| crystal | space group | case | theory | remark | result |
|---|---|---|---|---|---|
| MnAgAl<sub>2</sub> | P4/mmm | - | r²SCAN | - | total magnetic moment per atom 0.72 μB per atom |
| (110)-oriented Y<sub>4</sub>C<sub>3</sub> surface | I-43d | outermost layer a half-occupied layer of C, subsurface C and Y | r²SCAN | - | vacuum work function 3.45 eV |
| amorphous Sb22Ge12S53Se13 | - | - | r2SCAN with HSE06's shift | a learned potential made the glass; this method failed a lab check: Tauc gap, between like materials | calculated optical band gap (Tauc) 2.025 eV |
| Co<sub>2</sub>Pt<sub>3</sub> | C2/m | - | PBEsol+DMFT | - | largest persistent d-electron local moment in the paramagnet 1.286 μB; maximum instantaneous local moment of a d shell 1.799 μB; ratio of the quasiparticle effective mass to the band mass 2.605 |
| La2CuAgAs2O2 | No. 115 | - | HSE | - | calculated E<sub>gap</sub> 0.00 eV |
| (110)-oriented CaTiO<sub>3</sub> surface | Cmcm | outermost layer 2 O, subsurface O and Ca, from the bulk band edges | r²SCAN | - | surface ionisation energy 6.46 eV |
| LaBiO<sub>4</sub> | C2/c | F<sub>O</sub>, site 8f at 0.16 0.29 0.66, in equilibrium with the phases into which the crystal would decompose | r2SCAN with HSE06 band edges | further charges may be stable | E<sub>form</sub> at the VBM (q = +1) -1.34 eV; E<sub>form</sub> at the VBM (q = -1) 2.61 eV |
| ScAs<sub>3</sub>S<sub>6</sub> | P2<sub>1</sub>/m | - | r2SCAN with spin–orbit coupling | The undoped crystal's own electrons and holes change the coefficient by 10 μV/K or more up to 10¹⁸ per cm³ at 600 K and up to 10¹⁹ at 900 K, and the second set's often at heavier doping and lower temperature too. Those values, of which some even have their sign reversed, hang on the gap, and on giving electrons and holes the same relaxation time. r2SCAN usually makes a gap too narrow. HSE06 gives these bands a gap of 1.25 eV | S (undoped, highest-σ direction, 600 K) -476 μV/K; S (undoped, highest-σ direction, 900 K) -327 μV/K; thermoelectric power of the undoped crystal along its second-best conducting axis at 600 K 74 μV/K; thermoelectric power of the undoped crystal along its second-best conducting axis at 900 K 34 μV/K; Seebeck coefficient S of the undoped material at 900 K along the principal axis of lowest conductivity 53 μV/K |
| SrMgBiH | P4/nmm | - | r²SCAN | - | elastic modulus c<sub>11</sub> 84.5 GPa; elastic modulus c<sub>12</sub> 13.3 GPa; elastic modulus c<sub>13</sub> 22.3 GPa; elastic modulus c<sub>33</sub> 43.6 GPa; elastic modulus c<sub>44</sub> 28.2 GPa; elastic modulus c<sub>66</sub> 21.8 GPa |
| YAlTe3 | P21/m | - | SCAN0 | - | calculated E<sub>gap</sub> 2.42 eV |
| BaHf(BO<sub>3</sub>)<sub>2</sub> | R-3c | V<sub>O</sub> | DD-RSH-CAM | further charges may be stable | (+2/0) charge transition level above the VBM 5.25 eV; (+2/0) charge transition level below the CBM 3.43 eV; (0/−1) charge transition level above the VBM 7.00 eV; (0/−1) charge transition level below the CBM 1.68 eV; (−1/−2) charge transition level above the VBM 7.50 eV; (−1/−2) charge transition level below the CBM 1.18 eV |
| AuGeNbO5 | P21 | - | r²SCAN | - | formation enthalpy -1.80 eV/atom |